First-principles data

According to r²SCAN+U, RbCa2CeCl8 in P2/m has a conventional cell volume of 379.0 Å³, a number of atoms in the cell of 12 and a volume per atom of 31.58 Å³.
At the HSE06 hybrid DFT level, SnPbSeTe in Pmm2 shows a volume of the conventional unit cell of 129.0 Å³ and a number of formula units Z of 1.